Simulation summary

Within LDA, NbSSe (space group P6$_{3}$mc, hexagonal) is found to have a cell volume V (Z = 2) of 117.7 Å³.
RhV$_{2}$ (space group Fd-3m, cubic) was studied in HSE06, where its cell volume V (24 atoms) equals 310.6 Å³.
LiSbS2 (space group P-3m1) was studied in r2SCAN+rVV10, where its cell volume V (4 atoms) equals 81.60 Å³.
U2N2Te (space group I4/mmm) was studied in LDA, where its cell volume V equals 177.1 Å³ and its number of formula units Z equals 2.
InScO$_{3}$ (space group R3c, rhombohedral) was studied in PBE, where its cell volume V (hexagonal axes, 30 atoms) equals 378.8 Å³.
Within LDA, TaW (space group Cmmm) is found to have a cell volume V of 64.58 Å³, a number of atoms in the cell of 4 and a volume per atom of 16.14 Å³.
Pb2InGa3O8 (space group R-3m) was studied in r2SCAN, where its cell volume V (hexagonal axes) equals 554.9 Å³, its number of formula units Z equals 3 and its volume per atom equals 13.21 Å³.
Within PET-OMat-S (machine-learned potential), MgHfPtZn (space group P42/mmc) is found to have a cell volume V (Z = 2) of 138.2 Å³ and a volume per atom of 17.27 Å³.
Within rMS-RPBEl, Ni$_{2}$AgTa (space group I4/mmm, tetragonal) is found to have a cell volume V (Z = 2) of 109.0 Å³.
Cu$_{2}$Ca$_{3}$O$_{4}$Cl$_{2}$ (space group I4/mmm, tetragonal) was studied in PBEsol, where its cell volume V (Z = 2) equals 307.0 Å³.
Al$_{2}$In$_{2}$B$_{3}$N$_{7}$ (space group Imm2, orthorhombic) was studied in PBEsol, where its cell volume V equals 264.3 Å³ and its number of atoms in the cell equals 28.
Zn$_{4}$Pd$_{2}$Ni (space group I4/mmm, tetragonal) was studied in r2SCAN, where its cell volume V equals 199.6 Å³ and its number of formula units Z equals 2.